Computed values

r²SCAN gives scandium aluminate (ScAlO3) in P2_1/m a unit-cell volume (Z = 2) of 118.9 Å³.
r2SCAN+rVV10 gives Cd2Sn2P3Sb in C2 a unit-cell volume (16 atoms) of 436.1 Å³.